BiZn2VO6 [#2], self-localized hole by r²SCAN → trapping energy 0.45 eV, level above valence band 1.29 eV, distortion energy 0.84 eV, hopping barrier 0.26 eV
Ba2LaRuO6 [#2], +1% biaxial strain in the (100) plane, other dimensions held by HSE (remark: not the ground state) → magnetic moment 0.30 μB/atom
WSe6AtCl6 [#2] by HSE → sizes of the largest moments within atomic spheres (W) 0.58 μB
Ba3W2O9 [R-3c] by r²SCAN → shear modulus 25.6 GPa, Young's modulus 69.2 GPa, Poisson ratio 0.35, density 7.36 g/cm³, hydrostatic bulk modulus 75.7 GPa, universal anisotropy index 4.7
ThSi2-type YSi2 [I41/amd], -3% uniaxial strain along [100] by r²SCAN → lattice constant c 14.78 Å, density 4.211 g/cm³, mean distance to the nearest neighbour 2.574 Å, shortest distance from Si to its first shell of neighbours 2.345 Å, longest distance from Si to its first shell of neighbours 2.416 Å, mean transverse strain 1.240 % [measured: unstrained YSi2 (alpha-ThSi2 type, I41/amd): a = 4.04, c = 13.42 Å; unstrained YSi2 (tetragonal, I41/amd): density 4.39 g/cm³ (theoretical density)]
Tl2ReO2F4 [C2/m] by HSE → sizes of the largest moments within atomic spheres (Re) 0.45 μB
CaHf2Zn9 [#166] by r²SCAN → volume 16.4 Å³/atom
NaCl-type ErBi, holes by r2SCAN + SOC (remark: The undoped crystal's own electrons and holes change the coefficient by 10 μV/K or more up to 10²¹ per cm³ at 300 K, up to 10²¹ at 600 K and up to 10²¹ at 900 K, and the second set's often at heavier doping and lower temperature too. Those values, of which some even have their sign reversed, hang on the overlap, and on giving electrons and holes the same relaxation time. r2SCAN can close a real gap. In the DFT code and without spin-orbit coupling, HSE06 gives these bands no gap) → Seebeck coefficient at 900 K (doping 1e+18 per cm³) -18 μV/K, Seebeck coefficient at 900 K (doping 1e+19 per cm³) -17 μV/K, Seebeck coefficient at 900 K (doping 1e+20 per cm³) -16 μV/K, Seebeck coefficient at 900 K (doping 1e+21 per cm³) 0 μV/K
CaAl4As4Se [#160] by GGA-PBEsol → calculated band gap 1.11 eV
V6MnRh [Amm2] by r2SCAN + SOC → magnetic anisotropy constant 0.043 MJ/m³, magnetic anisotropy energy 0.028 meV per magnetic atom
CsSbTeO6 [Imma] by r2SCANh → electronic permittivity 3.43, lowest optical vibration at Γ 66 cm⁻¹, highest vibration at Γ, with the longitudinal shift 868 cm⁻¹
Ca2RuO5 [#2] by r²SCAN (remark: the magnetic order is undecided) → largest atomic moment 1.15 μB, magnetisation 0.22 T, size of the spin polarisation at Fermi level 100 %, lead of parallel spins over the best other order 4 meV per magnetic atom